First-principles data

According to r²SCAN+rVV10, CrPt5 [Cmmm, no. 65] has a modulus of elasticity in shear of 86 GPa and an elastic modulus (E) of 231 GPa.
According to r²SCAN+rVV10, CsK2TlNbO3F3 [I4mm, no. 107] has a modulus of elasticity in shear of 16 GPa and an elastic modulus (E) of 44 GPa.
According to r²SCAN+U, Sr2Co(SeO3)3 [P-1] has a modulus of elasticity in shear of 23.8 GPa, an elastic modulus (E) of 61.2 GPa, a Poisson coefficient of 0.28, a mass per unit volume of 4.49 g/cm3, an incompressibility K of 46.5 GPa and a universal anisotropic index of 0.50.
According to DFT (r2SCAN), Zr2Ru3Si4 [C2/c, no. 15] has a modulus of elasticity in shear of 110 GPa, an elastic modulus (E) of 281 GPa, a Poisson coefficient of 0.27, a mass per unit volume of 7.44 g/cm3, an incompressibility K of 207 GPa and a universal anisotropic index of 0.05.
According to DFT (r2SCAN), BaRuO4 [P21/c, no. 14] has a modulus of elasticity in shear of 18 GPa and an elastic modulus (E) of 49 GPa.
According to DFT (r2SCAN), Sm3Si2O6Cl5 [C2/m, no. 12] has a modulus of elasticity in shear of 28.0 GPa, an elastic modulus (E) of 71.1 GPa, a Poisson coefficient of 0.27, a mass per unit volume of 3.97 g/cm3, an incompressibility K of 49.7 GPa and a universal anisotropic index of 1.5.
At the r²SCAN+rVV10 level, Ag3VS4 [P-43m] shows a modulus of elasticity in shear of 9.0 GPa, an elastic modulus (E) of 24.3 GPa, a Poisson coefficient of 0.35, a mass per unit volume of 4.02 g/cm3, an incompressibility K of 27.0 GPa and a universal anisotropic index of 2.5.
According to DFT (r2SCAN), ScCu2Zn4 [I4/mmm, no. 139] has a modulus of elasticity in shear of 53 GPa and an elastic modulus (E) of 137 GPa.
At the DFT (r2SCAN) level, takedaite (Ca3(BO3)2) shows a modulus of elasticity in shear of 39 GPa and an elastic modulus (E) of 102 GPa.
According to DFT (PBEsol), La4GeSbTe2 [P2/m, no. 10] has a modulus of elasticity in shear of 32 GPa and an elastic modulus (E) of 82 GPa.
At the DFT (r2SCAN) level, CrPd6Au5 [P2/m, no. 10] shows a modulus of elasticity in shear of 38.0 GPa, an elastic modulus (E) of 106 GPa, a Poisson coefficient of 0.39, a mass per unit volume of 14.5 g/cm3, an incompressibility K of 165 GPa and a universal anisotropic index of 2.6.
At the DFT (r2SCAN) level, AgReF6 [R-3, no. 148] shows a modulus of elasticity in shear of 5.2 GPa, an elastic modulus (E) of 13.9 GPa, a Poisson coefficient of 0.35, a mass per unit volume of 5.49 g/cm3, an incompressibility K of 14.9 GPa and a universal anisotropic index of 7.8.